DFT results

PET-OMat-S (machine-learned potential) gives Ta$_{2}$MoHg (Fm$\bar{3}$m) a unit cell volume (16 atoms) of 289.6 Å³ and a volume per atom of 18.10 Å³.
DFT (LDA) predicts that ZnIn$_{2}$SnAs$_{4}$ (I$\bar{4}$2m) has a unit cell volume of 415.1 Å³, a number of atoms in the cell of 16 and a volume per atom of 25.94 Å³.
DFT (r2SCAN) gives Ca$_{2}$Au$_{2}$Sn$_{3}$ (C2/m) a conventional cell volume (Z = 2) of 347.5 Å³.
PET-OMat-S (machine-learned potential) predicts that Ga$_{4}$AlP$_{4}$As (Imm2) has a cell volume of 428.4 Å³ and a number of atoms in the cell of 20.
DFT (r2SCAN) gives Pb$_{2}$TeS (R$\bar{3}$m) a cell volume V (hexagonal axes) of 366.2 Å³ and a number of formula units Z of 3.
SG4 predicts that CdZnSe$_{2}$ (Pmc2$_{1}$) has a cell volume of 201.3 Å³, a number of formula units Z of 2 and a volume per atom of 25.17 Å³.
DFT-PBEsol predicts that CaMgYWO$_{6}$ (Cm) has a volume of the unit cell (20 atoms) of 247.2 Å³.
r2SCAN+U predicts that Cs9Cr7O24 (R3) has a unit-cell volume (hexagonal axes) of 2585 Å³, a number of atoms in the cell of 120 and a volume per atom of 21.54 Å³.
hybrid DFT (HSE06) predicts that LiSrLaF6 (P-6) has a unit cell volume (9 atoms) of 124.5 Å³.
DFT-PBE gives InAlS$_{3}$ (R3c) a unit-cell volume (hexagonal axes) of 597.4 Å³ and a number of formula units Z of 6.
DFT (r2SCAN) predicts that Pt$_{3}$Pd$_{7}$ (C2/m) has a unit cell volume of 299.7 Å³ and a number of atoms in the cell of 20.
r2SCAN+rVV10 predicts that Ag$_{3}$AsI$_{6}$ (C2/m) has a unit-cell volume of 631.2 Å³ and a number of formula units Z of 2.
LAK gives MgGaAlSe$_{2}$STe (P1) a cell volume of 191.0 Å³ and a number of atoms in the cell of 7.
GFN1-xTB (tight binding) predicts that GeSi$_{4}$C$_{5}$ (R3m) has a volume of the conventional unit cell (hexagonal axes) of 344.4 Å³ and a number of atoms in the cell of 30.
r2SCAN+rVV10 gives Y$_{2}$TeSe$_{2}$ (Immm) a unit-cell volume (10 atoms) of 316.5 Å³.
DFT-PBEsol gives La5Si2O12 (C2/m) a unit cell volume of 534.9 Å³, a number of atoms in the cell of 38 and a volume per atom of 14.08 Å³.
BEEF-vdW gives Sr$_{2}$FeInO$_{5}$ (Ima2) a cell volume V of 551.5 Å³ and a number of atoms in the cell of 36.
hybrid DFT (HSE06) gives scandium antimonide (P6$_{3}$/mmc) a cell volume of 103.4 Å³ and a number of formula units Z of 2.
MACE-MPA-0 (machine-learned potential) gives V$_{13}$Co$_{3}$ (P4/mmm) a unit-cell volume of 204.5 Å³ and a number of atoms in the cell of 16.
DFT (r2SCAN) predicts that CsIr$_{2}$As$_{2}$ (I4/mmm) has a cell volume (10 atoms) of 241.0 Å³.
EAM (force field) gives Ni$_{3}$CuAl$_{2}$ (P3m1) (remark: doubtful: it relaxed to a cell whose proportions differ from the given one's by over 8%) a conventional cell volume of 76.64 Å³ and a number of formula units Z of 1.
PBE+D3(BJ) predicts that Ga<sub>4</sub>S<sub>2</sub>SeTe (R3m) has a unit cell volume (hexagonal axes) of 577.2 Å³ and a number of atoms in the cell of 24.
r2SCAN+rVV10 gives MoMnSb$_{2}$ (P3m1) a cell volume V (Z = 19) of 1706 Å³.
PBE+D3(BJ) gives BiSbSe$_{3}$ (Pnma) a conventional cell volume (Z = 4) of 537.8 Å³ and a volume per atom of 26.89 Å³.